DFT results

crystal  symmetry  system  functional  remark  result
1L-In2Se3-oct/1L-BiBrTe  -  -  HSE06 with r2SCAN's spin-orbit shift  -  theoretical energy gap of the top layer 1.50 eV
Au7 In4 Pd1  #2  -  r2SCAN meta-GGA  -  bandgap calculated with spin–orbit coupling (SOC) 0.00 eV
Al1 Bi9 Ca11  #45  -  r2SCAN+rVV10  -  shortest Al–Bi distance 2.82 angstrom; closest Bi–Bi contact distance 3.03 angstrom; shortest Ca–Bi distance 3.08 angstrom
CsRb2SbCl6  R3  -  r2SCAN+rVV10  -  energy above hull (E_hull) 61 meV atom⁻¹; cohesion energy 3.13 eV/atom; crystal density 2.88 g/cm^3; DFT+SOC formation energy -1.811 eV/atom
ordered YAgSe1.5S0.5  #8  at p = 2 GPa  optB88-vdW  -  cell volume per atom 24.5 Å³/atom
BaAs2F8  C2/m  -  r2SCAN+D3(BJ)  -  cell volume per atom 14.6 Å³/atom
Ca2 N3 Ru1  #64  -  r2SCAN meta-GGA  -  cell volume per atom 14.5 Å³/atom
Rb1 Te2 Y1  #164  -  GGA-PBEsol  -  minimum optical phonon frequency ω_min at the Γ point (imaginary modes negative) 57.89 cm⁻¹; relative permittivity εr (electronic contribution, averaged over directions) 6.764; directionally averaged long-wavelength refractive index 2.601
P21/c As2S3(010) on Pa-3 MgTe2(110)  -  -  r2SCAN+rVV10 with HSE06 band edges  -  valence band discontinuity ΔEv (positive if higher in the film) -0.85 eV; conduction band discontinuity ΔEc (positive if higher in the film) 0.11 eV
MnPt6Au  P4/mmm  -  r2SCAN meta-GGA  metallic, and in good metals electrons carry most of the heat  K/μ 3.32; speed of longitudinal sound waves 4.11 km s⁻¹; S-wave velocity VS 1.90 km s⁻¹; vm 2.14 km s⁻¹; Debye temperature 257 K; minimum lattice contribution to the thermal conductivity 0.71 W m⁻¹ K⁻¹
InxGa1−xAs (x = 0.875)–Al0.25Ga0.75As0.3125Sb0.6875 heterointerface on InP0.6875Sb0.3125(001)  -  -  HSE06 with spin–orbit coupling  -  conduction band discontinuity ΔEc (positive if higher in the second layer) 0.799 eV; valence band discontinuity ΔEv (positive if higher in the first layer) -0.378 eV; theoretical energy gap of the first layer 0.256 eV; theoretical energy gap of the second layer 0.678 eV
Cr1 H1 La1 N2  #123  -  r2SCAN meta-GGA  -  cell volume per atom 10.9 Å³/atom